When the point defect Va_Ba⁰ in CaFe2O4-type BaLa₂O₄ (barium chemical potential at its upper limit) is calculated with DFT (r2SCAN), the ΔM_tot is 0.0 μ_B.
We ran r²SCAN+U on a neutral O vacancy in Ca2MnSbO6 in P21/m (site 2e at 0.92 0.25 0.97, O-rich) and found that its ΔM_tot is 2 μ_B.
We ran r²SCAN+U on the point defect Va_Si⁰ in gillespite-type SrCrSi₄O₁₀ (silicon chemical potential at its upper limit) and found that its ΔM_tot is 2.1 μ_B.
When the point defect Va_Si⁰ in benitoite (BaTiSi₃O₉) (silicon chemical potential at its upper limit) is calculated with DFT (r2SCAN), the ΔM_tot is 0.0 μ_B.